Calculated properties

crystal; space group; functional; result
Sr2InIO6; C2/m; r²SCAN; "O 2p orbital occupancy per atom 5.0; occupied O 2p band center relative to the valence band maximum -3.49 eV"
AgIn3Ga2S4Se4; P-4; HSE; mean atomic volume 26.1 Å^3/atom